Simulation summary

## zinc-blende InP (F-43m), Cd on In's site next to Mg on In's site
hybrid DFT (HSE06) results
binding energy (E_F at midgap, positive means attraction): -0.30 eV
binding energy (E_F at the CBM, positive means attraction): -0.30 eV

## 4H-SiC (P63mc), Cl on C's site next to interstitial F
DFT (r2SCAN) results
binding energy (Cl_C (q = +3) + F_i (q = -1) → (Cl_C-F_i) (q = +2), positive means attraction): 2.10 eV
binding energy (Cl_C (q = +2) + F_i (q = -1) → (Cl_C-F_i) (q = +1), positive means attraction): 1.67 eV
binding energy (Cl_C (q = +1) + F_i (q = -1) → (Cl_C-F_i) (q = 0), positive means attraction): 1.36 eV
binding energy (Cl_C (q = 0) + F_i (q = -1) → (Cl_C-F_i) (q = -1), positive means attraction): 0.92 eV

## monoclinic ZrO2 (P2_1/c), Nb–vacancy defect pair (Nb_Zr–Vac_Zr)
DFT (r2SCAN) results
remark: the host may rearrange around Nb_Zr–v_Zr(+1); the host may rearrange around v_Zr(0); v_Zr can rearrange into a lower defect
binding energy (Nb_Zr (q = +1) + Vac_Zr (q = 0) → (Nb_Zr-Vac_Zr) (q = +1), positive means attraction): 0.22 eV

## monoclinic HfO2 (P21/c), Al on Hf's site next to Si on Hf's site
PBE0 results
binding energy (Al_Hf (q = 0) + Si_Hf (q = 0) → (Al_Hf-Si_Hf) (q = 0), positive means attraction): 0.99 eV
binding energy (Al_Hf (q = -1) + Si_Hf (q = 0) → (Al_Hf-Si_Hf) (q = -1), positive means attraction): 0.84 eV

## ZnGaInO4 (P2/m), Sn–vacancy defect pair (Sn_In–Vac_In), ordered alloy
hybrid DFT (HSE06) results
remark: Sn_In–v_In(+2) can rearrange into a lower defect; the host may rearrange around Sn_In–v_In(+2); a lower state of Sn_In–v_In(+2) may be missing; the host may rearrange around v_In(0)
binding energy (Sn_In (q = +1) + Vac_In (q = 0) + h⁺ → (Sn_In-Vac_In) (q = +2), positive means attraction): 0.77 eV

## rhombohedral perovskite AlLaO3, aluminum–oxygen divacancy (Vac_Al–Vac_O)
hybrid DFT (HSE06) results
remark: a level of v_Al–v_O may be missing
binding energy (Vac_Al (q = -3) + Vac_O (q = +2) → (Vac_Al-Vac_O) (q = -1), positive means attraction): 1.89 eV
binding energy (Vac_Al (q = -3) + Vac_O (q = +1) → (Vac_Al-Vac_O) (q = -2), positive means attraction): 1.13 eV
binding energy (Vac_Al (q = -3) + Vac_O (q = 0) → (Vac_Al-Vac_O) (q = -3), positive means attraction): 0.35 eV

## quartz (SiO2) (P3_221), Al–F defect pair (Al_Si–F_i)
DFT (r2SCAN) results
remark: Al_Si–F_i can rearrange into a lower defect; F_i can rearrange into a lower defect
binding energy (Al_Si (q = -1) + F_i (q = 0) → (Al_Si-F_i) (q = -1), positive means attraction): 0.43 eV
binding energy (Al_Si (q = -1) + F_i (q = -1) → (Al_Si-F_i) (q = -2), positive means attraction): -1.03 eV

## cubic In2O3, F–F defect pair (F_i–F_i)
PBE0 results
remark: F_i–F_i can rearrange into a lower defect; F_i can rearrange into a lower defect
binding energy (F_i (q = -1) + F_i (q = 0) → (F_i-F_i) (q = -1), positive means attraction): 0.20 eV
binding energy (F_i (q = -1) + F_i (q = -1) → (F_i-F_i) (q = -2), positive means attraction): -0.21 eV

## wurtzite AlN, Ge–S defect pair (Ge_Al–S_N)
PBE0 results
binding energy (Ge_Al (q = +1) + S_N (q = +1) → (Ge_Al-S_N) (q = +2), positive means attraction): -0.66 eV
binding energy (Ge_Al (q = -1) + S_N (q = +1) → (Ge_Al-S_N) (q = 0), positive means attraction): 1.10 eV
binding energy (Ge_Al (q = -1) + S_N (q = 0) → (Ge_Al-S_N) (q = -1), positive means attraction): 1.10 eV

## wurtzite ZnO (P6_3mc), N–vacancy defect pair (N_O–Vac_Zn)
hybrid DFT (HSE06) results
remark: N_O–v_Zn(+3) can rearrange into a lower defect; N_O–v_Zn can rearrange into a lower defect; the host may rearrange around N_O(+3)
binding energy (E_F at the VBM, positive means attraction): 4.94 eV

## rutile SnO2 (P4_2/mnm), Ga–Sb defect pair (Ga_Sn–Sb_Sn)
DFT (r2SCAN) results
binding energy (Ga_Sn (q = -1) + Sb_Sn (q = +1) → (Ga_Sn-Sb_Sn) (q = 0), positive means attraction): 0.46 eV

## rutile GeO2, As–Sb defect pair (As_Ge–Sb_Ge)
hybrid DFT (HSE06) results
binding energy (As_Ge (q = +1) + Sb_Ge (q = +1) → (As_Ge-Sb_Ge) (q = +2), positive means attraction): -0.33 eV
binding energy (As_Ge (q = -1) + Sb_Ge (q = +1) → (As_Ge-Sb_Ge) (q = 0), positive means attraction): 0.47 eV

## diamond-cubic Ge (Fd-3m), In on Ge's site next to P on Ge's site
hybrid DFT (HSE06) results
binding energy (In_Ge (q = -1) + P_Ge (q = +1) → (In_Ge-P_Ge) (q = 0), positive means attraction): 0.70 eV

## monoclinic Ga2O3, Be–N defect pair (Be_Ga–N_O)
DFT (r2SCAN) results
remark: Be_Ga–N_O(+2) has rearranged away from the named sites; the host may rearrange around Be_Ga–N_O(+2)
binding energy (Be_Ga (q = 0) + N_O (q = +2) → (Be_Ga-N_O) (q = +2), positive means attraction): 1.56 eV

## C (Fd-3m), O–Sn defect pair (O_C–Sn_C)
DFT (r2SCAN) results
binding energy (O_C (q = +2) + Sn_C (q = 0) → (O_C-Sn_C) (q = +2), positive means attraction): 2.72 eV
binding energy (O_C (q = +1) + Sn_C (q = 0) → (O_C-Sn_C) (q = +1), positive means attraction): 3.07 eV
binding energy (O_C (q = 0) + Sn_C (q = 0) → (O_C-Sn_C) (q = 0), positive means attraction): 3.45 eV
binding energy (O_C (q = -1) + Sn_C (q = 0) → (O_C-Sn_C) (q = -1), positive means attraction): 4.24 eV
binding energy (O_C (q = -2) + Sn_C (q = 0) → (O_C-Sn_C) (q = -2), positive means attraction): 5.03 eV

## CaF2 (Fm-3m), La–La defect pair (La_Ca–La_Ca)
DFT (r2SCAN) results
remark: the host may rearrange around La_Ca–La_Ca(-1); the host may rearrange around La_Ca(-1)
binding energy (La_Ca (q = -1) + La_Ca (q = 0) → (La_Ca-La_Ca) (q = -1), positive means attraction): 1.29 eV

## zinc-blende GaAs, Cu–Si defect pair (Cu_Ga–Si_Ga)
hybrid DFT (HSE06) results
binding energy (E_F at the VBM, positive means attraction): 0.21 eV
binding energy (E_F at midgap, positive means attraction): 0.61 eV
binding energy (E_F at the CBM, positive means attraction): 0.61 eV
binding energy (neutral defects, positive means attraction): 1.56 eV

## rutile (TiO2), Al–Mg defect pair (Al_Ti–Mg_Ti)
hybrid DFT (HSE06) results
remark: sensitive to the host's soft mode; the host may rearrange around Al_Ti–Mg_Ti(+1)
binding energy (Fermi level at the host's own trapped hole's level, positive means attraction): 0.72 eV

## α-Al2O3 (R-3c), C on Al's site next to interstitial H
hybrid DFT (HSE06) results
remark: C_Al–H_i(-2) has rearranged away from the named sites
binding energy (C_Al (q = -1) + H_i (q = -1) → (C_Al-H_i) (q = -2), positive means attraction): 3.71 eV

## Si2N2O (Cmc21), interstitial H next to interstitial H
DFT (r2SCAN) results
binding energy (H_i (q = +1) + H_i (q = +1) → (H_i-H_i) (q = +2), positive means attraction): -0.84 eV
binding energy (H_i (q = -1) + H_i (q = +1) → (H_i-H_i) (q = 0), positive means attraction): 3.34 eV

## beta-Si3N4, B–O defect pair (B_Si–O_i)
PBE0 results
remark: the host may rearrange around B_Si–O_i(-3); B_Si–O_i can rearrange into a lower defect; the host may rearrange around O_i(-2)
binding energy (B_Si (q = -1) + O_i (q = -2) → (B_Si-O_i) (q = -3), positive means attraction): -0.50 eV

## MgO (Fm-3m), B on Mg's site next to N on O's site
PBE0 results
remark: B_Mg–N_O(+4) has rearranged away from the named sites; B_Mg–N_O(+4) may not be converged
binding energy (B_Mg (q = +1) + N_O (q = +3) → (B_Mg-N_O) (q = +4), positive means attraction): 3.42 eV

## wurtzite BeO (P63mc), vacancy of Be next to interstitial H
PBE0 results
binding energy (Vac_Be (q = 0) + H_i (q = +1) → (Vac_Be-H_i) (q = +1), positive means attraction): 2.11 eV
binding energy (Vac_Be (q = -1) + H_i (q = +1) → (Vac_Be-H_i) (q = 0), positive means attraction): 3.00 eV
binding energy (Vac_Be (q = -2) + H_i (q = +1) → (Vac_Be-H_i) (q = -1), positive means attraction): 3.82 eV
binding energy (Vac_Be (q = -2) + H_i (q = -1) → (Vac_Be-H_i) (q = -3), positive means attraction): -0.92 eV

## BN (F-43m), Be–Mg defect pair (Be_B–Mg_B)
PBE0 results
binding energy (Be_B (q = -1) + Mg_B (q = +1) → (Be_B-Mg_B) (q = 0), positive means attraction): 0.98 eV
binding energy (Be_B (q = -1) + Mg_B (q = 0) → (Be_B-Mg_B) (q = -1), positive means attraction): 0.48 eV
binding energy (Be_B (q = -1) + Mg_B (q = -1) → (Be_B-Mg_B) (q = -2), positive means attraction): -0.76 eV

## A-La2O3, Y–Y defect pair (Y_La–Y_La)
hybrid DFT (HSE06) results
remark: a level of Y_La(-1) may be missing
binding energy (Y_La (q = -1) + Y_La (q = 0) → (Y_La-Y_La) (q = -1), positive means attraction): -0.02 eV

## HfZrO4 (Pc), W on Hf's site next to Y on Zr's site, an ordered alloy
PBE0 results
remark: some electrons of W_Hf–Y_Zr(-5) may be the host's own; some electrons of W_Hf(-4) may be the host's own
binding energy (W_Hf (q = -4) + Y_Zr (q = -1) → (W_Hf-Y_Zr) (q = -5), positive means attraction): -0.36 eV